Calculated properties

* SnNiSe in Pca2₁: r²SCAN elastic constant (C44) 41.3 GPa, elastic constant (C55) 58.2 GPa, elastic constant (C66) 43.3 GPa
* tavorite iron(III) sulfate fluoride in P1̄: r2SCAN+U elastic constant (C45) -17.7 GPa, elastic constant (C46) -7.0 GPa, elastic constant (C56) 6.9 GPa
* Ba2YAlO5 in P21/c: r²SCAN elastic constant (C44) 66.8 GPa, elastic constant (C55) 38.7 GPa, elastic constant (C66) 46.9 GPa, elastic constant (C15) 28.6 GPa, elastic constant (C25) 8.6 GPa, elastic constant (C35) 18.5 GPa
* IrRhTiSc in F4̄3m: r²SCAN (remark: elastically unstable) elastic constant (C11) 180 GPa, elastic constant (C12) 194 GPa, elastic constant (C44) 65.9 GPa
* V₄MnO₁₂ in P1: r2SCAN+U elastic constant (C45) -0.2 GPa, elastic constant (C46) -2.8 GPa, elastic constant (C56) -15.3 GPa
* Ir₃Ba₂As₄ in Fmmm: r²SCAN elastic constant (C44) 11.0 GPa, elastic constant (C55) 23.9 GPa, elastic constant (C66) 30.4 GPa
* Y₆SeS₅ in C2/m: r²SCAN elastic constant (C46) 35.3 GPa
* C16H8Cl2N2O2S2 in P-1: r2SCAN+rVV10 elastic constant (C24) -3.0 GPa, elastic constant (C25) -5.6 GPa, elastic constant (C26) 0.3 GPa, elastic constant (C34) -6.6 GPa, elastic constant (C35) -7.4 GPa, elastic constant (C36) 7.6 GPa